Formula	Space group	Method	Result
Mg4Zn3	R-3	r2SCAN meta-GGA	cell volume (hexagonal axes) 758.1 Å³; number of formula units Z 6
MgLaNi₂Bi₂	P-3m1, no. 164	r2SCAN meta-GGA	volume of the unit cell 129.4 Å³; number of atoms in the cell 6; volume per atom 21.57 Å³
TaNb2O6	P42/mnm	DFT (PBEsol)	volume of the conventional unit cell 211.2 Å³; number of formula units Z 2
TlScTe₂	R-3m, no. 166	r2SCAN meta-GGA	volume of the conventional unit cell (hexagonal axes) 382.6 Å³; number of atoms in the cell 12
Ti₂NbPd	Fm-3m, no. 225	r2SCAN meta-GGA	cell volume 255.8 Å³; number of atoms in the cell 16; volume per atom 15.99 Å³
FeSi2	Cmcm	r2SCAN meta-GGA	unit cell volume 152.3 Å³; number of atoms in the cell 12
CaCdO₂	P4/mmm, no. 123	r2SCAN+D3(BJ)	volume of the unit cell (4 atoms) 52.74 Å³; volume per atom 13.18 Å³
Co3AgCu3	I4mm	EAM (force field)	volume of the unit cell 175.4 Å³; number of atoms in the cell 14; volume per atom 12.53 Å³
ZnSc₂Zr	P4/mmm, no. 123	SevenNet-l3i5 (machine-learned potential)	unit-cell volume (4 atoms) 87.03 Å³
Pb2MgWO6	Fm-3m	r2SCAN+rVV10	unit cell volume 501.2 Å³; number of atoms in the cell 40
SrCaGeS₄	Fdd2, no. 43	r2SCAN meta-GGA	conventional cell volume (Z = 8) 1475 Å³; volume per atom 26.34 Å³
Mn2CrO4	C2/c	r2SCAN+U	volume of the conventional unit cell (28 atoms) 307.2 Å³
rock-salt zinc oxide	Fm-3m, no. 225	RPBE	unit cell volume (8 atoms) 84.44 Å³
Ni₂GeSi	P2₁/m, no. 11	DFT (PBEsol)	cell volume 100.1 Å³; number of formula units Z 2
ThZr₂N₄	Cmcm, no. 63	HSE06 hybrid DFT	cell volume V 375.8 Å³; number of formula units Z 4; volume per atom 13.42 Å³
Na2CdSe2	C2/c	HSE06 hybrid DFT	unit-cell volume (20 atoms) 551.6 Å³